Within r2SCAN+rVV10, NaLiTeO4 in P2/c is found to have a shear modulus of 39 GPa and a Young's modulus of 98 GPa. La$_2$FeReN$_5$ in P4/mcc, no. 124 was studied in r²SCAN, where its shear modulus equals 99 GPa and its Young's modulus equals 259 GPa.